tetragonal yttrium disilicide, biaxial ε∥ = +3%, (110) plane by PBEsol => lowest optical phonon at the zone centre (negative if imaginary) 89.34 cm⁻¹
TiNiSb (P4/nmm) by HSE06 => lowest optical phonon at the zone centre (negative if imaginary) 64.21 cm⁻¹
TiTaAgC (#160) by PBEsol => lowest optical phonon at the zone centre (negative if imaginary) 84.88 cm⁻¹
Pb3Sn2S4Se (R3m) by PBEsol => lowest optical phonon at the zone centre (negative if imaginary) 34.35 cm⁻¹
post-perovskite magnesium metagermanate, biaxial ε∥ = +0.5%, (100) plane by PBEsol => lowest optical phonon at the zone centre (negative if imaginary) 120.8 cm⁻¹, mean electronic relative permittivity 4.032, long-wavelength refractive index (mean over directions) 2.008 [experiment: unstrained MgGeO3 (phase not stated): refractive index 1.755 (at 589 nm, middle principal value)]
cobalt disilicide (#140), under 6 GPa by PBEsol => lowest optical phonon at the zone centre (negative if imaginary) 180.4 cm⁻¹
In₂Ga₂As₃Sb (#156), uniaxially strained by -0.8% along [11̄00] by r2SCAN => lowest optical phonon at the zone centre (negative if imaginary) 30.44 cm⁻¹
BaSrMo₂O₈ (#6), biaxial ε∥ = +0.8%, (100) plane by HSE06 => lowest optical phonon at the zone centre (negative if imaginary) 34.93 cm⁻¹
SrCa2Ga4 (Immm), +2.4% biaxial strain in the (001) plane by HSE06 => lowest optical phonon at the zone centre (negative if imaginary) 63.24 cm⁻¹
CaZr₂Ru₂ (#139) by HSE06 => lowest optical phonon at the zone centre (negative if imaginary) 70.37 cm⁻¹
ZrNi₆Al (#123), biaxial ε∥ = +1.5%, (110) plane by MACE-MPA-0 (machine-learned potential) => lowest optical phonon at the zone centre (negative if imaginary) 121.8 cm⁻¹
hexagonal Sb₂Te (#164), uniaxially strained by +1.6% along [11̄00] by r²SCAN+D3(BJ) => lowest optical phonon at the zone centre (negative if imaginary) 24.44 cm⁻¹
Rb2AuF (R-3m) by SevenNet-l3i5 (machine-learned potential) => lowest optical phonon at the zone centre (negative if imaginary) 45.97 cm⁻¹
SrAl₂S₂Se₂ (#66) by PET-MAD-S 1.6+D3(BJ) (machine-learned potential) => lowest optical phonon at the zone centre (negative if imaginary) 55.14 cm⁻¹, mean lattice thermal conductivity at 300 K 2.316 W/(m K), mean lattice thermal conductivity at 300 K with a single isotope of each element 2.341 W/(m K)
UIr3B2 (P6/mmm) by PET-OMat-S (machine-learned potential) => lowest optical phonon at the zone centre (negative if imaginary) 62.89 cm⁻¹
Cd₂HgZnSe₃S (#25), (001) in-plane biaxial strain of +2.4%, no out-of-plane cell relaxation by HSE06 => lowest optical phonon at the zone centre (negative if imaginary) 33.49 cm⁻¹
Pb₂CdI₆ (#162) by PET-OMAD-S+D3(BJ) (machine-learned potential) => lowest optical phonon at the zone centre (negative if imaginary) 10.87 cm⁻¹
In₃AlPAs₃ (#160), under uniaxial strain of +3% in the [11̄00] direction, other dimensions fixed by PBEsol => lowest optical phonon at the zone centre (negative if imaginary) 36.68 cm⁻¹
CaZn3Al (I4mm) by PBEsol => lowest optical phonon at the zone centre (negative if imaginary) 63.07 cm⁻¹
CsK₃Au₂Bi₂ (#6) by r2SCAN => lowest optical phonon at the zone centre (negative if imaginary) 28.96 cm⁻¹
InAl₄AsSb₄ (#160), uniaxially strained by +0.75% along [112̄0] by r2SCAN => lowest optical phonon at the zone centre (negative if imaginary) 32.17 cm⁻¹
TaNbCo3Cu (R3m), +1.5% biaxial strain in the (0001) plane by HSE06 => lowest optical phonon at the zone centre (negative if imaginary) -52.79 cm⁻¹
ScY₄N₅ (#87), fixed ScIn₄N₅ cell by PBEsol => lowest optical phonon at the zone centre (negative if imaginary) 136.4 cm⁻¹
KScSe₂ (#166), fixed KScS₂ cell by PBEsol => lowest optical phonon at the zone centre (negative if imaginary) 144.8 cm⁻¹, mean electronic relative permittivity 7.369, long-wavelength refractive index (mean over directions) 2.715, birefringence (extraordinary less ordinary index) -0.564
Mo3Pt (P2/m) by r2SCAN => lowest optical phonon at the zone centre (negative if imaginary) 77.33 cm⁻¹
C2INO (P-1) by LDA => lowest optical phonon at the zone centre (negative if imaginary) 32.20 cm⁻¹
In3Al2P4Sb (R3m), +4.5% biaxial strain in the (0001) plane by r2SCAN => lowest optical phonon at the zone centre (negative if imaginary) 34.69 cm⁻¹
SrPdPt₂O₆ (#65), (100) in-plane biaxial strain of +4.5%, no out-of-plane cell relaxation by r2SCAN => lowest optical phonon at the zone centre (negative if imaginary) 102.6 cm⁻¹
TiMoCSi (Pmm2) by PET-MAD-S 1.6 (machine-learned potential) => lowest optical phonon at the zone centre (negative if imaginary) 94.23 cm⁻¹
YInGe₂O₇ (#5), (001) in-plane biaxial strain of +2%, no out-of-plane cell relaxation by r2SCAN => lowest optical phonon at the zone centre (negative if imaginary) 100.4 cm⁻¹, mean electronic relative permittivity 3.468, long-wavelength refractive index (mean over directions) 1.862
Ni₂SnSb (#166) by HSE06 (remark: doubtful: it relaxed to a cell whose proportions differ from the given one's by over 8%) => lowest optical phonon at the zone centre (negative if imaginary) 100.6 cm⁻¹
Ba4SrTe5 (R-3m) by SevenNet-0 (machine-learned potential) => lowest optical phonon at the zone centre (negative if imaginary) 27.42 cm⁻¹